{"formula": "cubic Co3Al", "sg": "Fm-3m, #225", "xc": "OFR2", "unit-cell volume [Å³]": 175.8, "number of atoms in the cell": 16, "volume per atom [Å³]": 10.99}
{"formula": "orthorhombic MnFe5B3", "sg": "Cmcm, #63", "xc": "DFT-r2SCAN", "unit-cell volume (36 atoms) [Å³]": 338.8}